Simulation summary

Task: estimate the r2SCAN+rVV10 with HSE06 band edges result for GaSe monolayer on a Ru(0001) electrode (remark: this method failed a lab check: a barrier's change between two contacts, against spectra).
Answer: electron barrier 0.904 eV and hole barrier 2.08 eV

Q: What does r2SCAN+rVV10 with HSE06 band edges give for the cubic Pt(111)/hexagonal MoTe2(0001) contact, lattice match 2 (remark: this method failed a lab check: a barrier's change between two metals on one substrate)?
A: The electron barrier is 0.554 eV and the hole barrier is 0.654 eV.
As measured, Pt on MoTe2 has a Schottky barrier for holes of 40 meV (few-layer flake, back-gated transistor contact, thermionic emission).

Q: What does r2SCAN with HSE06 band edges give for Pt7Cu on GaAs(110) (remark: this method failed its lab check)?
A: The electron barrier is 0.66 eV and the hole barrier is 0.56 eV.

Task: estimate the r2SCAN with hybrid band edges result for a film of Zr0.6Al0.4O1.8 on WS2 monolayer (remark: a learned potential made the glass; this method failed its lab check).
Answer: electron barrier 1.717 eV and hole barrier 2.273 eV

Task: estimate the r2SCAN+rVV10 with HSE06 band edges result for the tetragonal BaNb7O9(001)/cubic NaBr(100) contact (remark: this method failed a lab check: a barrier's change between two metals on one substrate).
Answer: electron barrier 2.29 eV and hole barrier 3.05 eV

Task: estimate the r2SCAN+rVV10 with HSE06 band edges result for SnO monolayer on an AuAl2(111) electrode (remark: the sheet didn't stay whole; this method failed a lab check: a barrier's change between two contacts, against spectra).
Answer: electron barrier 1.61 eV and hole barrier 2.37 eV

Task: estimate the r2SCAN+rVV10 with HSE06 band edges result for Au(001) on ThO2(111) (fluorite structure).
Answer: electron barrier 3.09 eV

Q: What does r2SCAN+rVV10 with HSE06 band edges give for the cubic Ni(100)/rhombohedral InF3(10-14) contact, lattice match 2 (remark: this method failed a lab check: a barrier's change between two metals on one substrate)?
A: The electron barrier is 1.60 eV and the hole barrier is 4.83 eV.

Q: What does r2SCAN+rVV10 with HSE06 band edges give for the rhombohedral PtCoO2(0001)/orthorhombic Si2N2O(010) contact, lattice match 3 (remark: this method failed a lab check: a barrier's change between two metals on one substrate)?
A: The electron barrier is 4.58 eV and the hole barrier is 2.07 eV.

Q: What does r2SCAN+rVV10 with HSE06 band edges give for the cubic Ag(111)/orthorhombic ScAlN2(100) [wurtzite (11-20)] contact (remark: this method failed a lab check: a barrier's change between two metals on one substrate)?
A: The electron barrier is 2.80 eV and the hole barrier is 1.41 eV.

Task: estimate the hybrid DFT (HSE06) result for P-doped type-B NiSi2/Si(111) interface (P on Si site) (incorporated dose: 1.95x10^14 at/cm2) (remark: a lone dopant may differ; an idealized interface; the same calculation in r2SCAN failed its lab check).
Answer: electron barrier 0.16 eV and hole barrier 0.99 eV

Q: What does r2SCAN+rVV10 with HSE06 band edges give for P63/mmc Re(10-10) on Fm-3m BaS(100) (remark: this method failed a lab check: a barrier's change between two metals on one substrate)?
A: The electron barrier is 0.432 eV and the hole barrier is 2.63 eV.

Task: estimate the DFT (r2SCAN) result for CoSi2(001) contact to Si(001) with a seven-fold interface and gallium substituted for silicon there (incorporated dose: 1.69x10^14 at/cm2) (remark: another sort of site lies lower; a nearly equal site gives another shift; an idealized interface; this method failed its lab check).
Answer: electron barrier 0.65 eV and hole barrier 0.12 eV

Task: estimate the r2SCAN+rVV10 with HSE06 band edges result for the orthorhombic Cu2SnTe3(010)/orthorhombic GeSe(001) contact (remark: this method failed a lab check: a barrier's change between two metals on one substrate).
Answer: electron barrier 1.13 eV and hole barrier 0.20 eV

Task: estimate the r2SCAN with HSE06 band edges result for 6H-SiC(000-1) covered by PdGe (remark: this method failed its lab check).
Answer: electron barrier 1.26 eV and hole barrier 1.65 eV

Task: estimate the r2SCAN+rVV10 with HSE06 band edges result for the cubic TiN(100)/monoclinic ZrO2(110) contact (remark: this method failed a lab check: a barrier's change between two metals on one substrate).
Answer: electron barrier 0.895 eV and hole barrier 4.31 eV
Experiment gives TiN on ZrO2 a Schottky barrier for electrons of 2 eV (film, in ZrO2/SrO/ZrO2 capacitor stack, approximate, internal photoemission).

Task: estimate the r2SCAN with HSE06 band edges result for β-Ga2O3(001) covered by PdCu (remark: this method failed its lab check).
Answer: electron barrier 1.43 eV and hole barrier 2.76 eV

Task: estimate the r2SCAN+rVV10 with HSE06 band edges result for Ta(110)/BeO(10−10) (wurtzite structure).
Answer: electron barrier 4.84 eV

Task: estimate the r2SCAN+rVV10 with HSE06 band edges result for the hexagonal Ti2AlN(0001)/orthorhombic BaZnF4(110) contact (remark: this method failed a lab check: a barrier's change between two metals on one substrate).
Answer: electron barrier 0.98 eV and hole barrier 6.19 eV

Task: estimate the r2SCAN+rVV10 with HSE06 band edges result for Fm-3m Pt(110) on C2/c Lu2SiO5(11-1) (remark: this method failed a lab check: a barrier's change between two metals on one substrate).
Answer: electron barrier 3.39 eV and hole barrier 3.13 eV

Task: estimate the r2SCAN+rVV10 with HSE06 band edges result for Cu(111)/GeO2(0001) (quartz structure).
Answer: electron barrier 0.470 eV

Task: estimate the hybrid DFT (HSE06) result for the NiSi(212)/Si(001) contact (remark: an idealized interface; the same calculation in r2SCAN failed its lab check).
Answer: electron barrier 0.75 eV and hole barrier 0.40 eV

Q: What does r2SCAN+rVV10 with HSE06 band edges give for the orthorhombic ZrSi2(010)/tetragonal Cu2ZnGeS4(001) contact (remark: this method failed a lab check: a barrier's change between two metals on one substrate)?
A: The electron barrier is 0.494 eV and the hole barrier is 1.17 eV.

Q: What does r2SCAN with HSE06 band edges give for CdSe(000-1) covered by La3In (remark: this method failed its lab check)?
A: The electron barrier is -0.37 eV and the hole barrier is 1.79 eV.

Q: What does r2SCAN+rVV10 with HSE06 band edges give for TiN(001) on C(110) (diamond structure)?
A: The electron barrier is 4.20 eV.

Q: What does r2SCAN with HSE06 band edges give for Mo2B on 4H-SiC(0001) (remark: this method failed its lab check)?
A: The electron barrier is 1.17 eV and the hole barrier is 1.97 eV.

Task: estimate the r2SCAN with HSE06 band edges result for ScCo on AlSb(001) (remark: this method failed its lab check).
Answer: electron barrier 0.85 eV and hole barrier 0.72 eV

Task: estimate the r2SCAN+rVV10 with HSE06 band edges result for the hexagonal Hf(10-10)/tetragonal Ca3BN3(110) contact (remark: this method failed a lab check: a barrier's change between two metals on one substrate).
Answer: electron barrier -0.0962 eV and hole barrier 1.39 eV

Q: What does r2SCAN+rVV10 with HSE06 band edges give for the monoclinic Ir4Si5(001)/cubic SiC2N4(111) contact (remark: this method failed a lab check: a barrier's change between two metals on one substrate)?
A: The electron barrier is 1.94 eV and the hole barrier is 3.62 eV.

Task: estimate the r2SCAN+rVV10 with HSE06 band edges result for CuAu(101)/ZnTiO3(0001) (ilmenite structure).
Answer: electron barrier 1.98 eV

Task: estimate the r2SCAN with HSE06 band edges result for c-BN(001) covered by NiSb2 (remark: this method failed its lab check).
Answer: electron barrier 2.57 eV and hole barrier 3.21 eV

Q: What does r2SCAN with hybrid band edges give for a film of B2Hf2O7 on 4H-SiC (remark: a learned potential made the glass; this method failed a lab check: barrier for electrons)?
A: The electron barrier is 1.74 eV.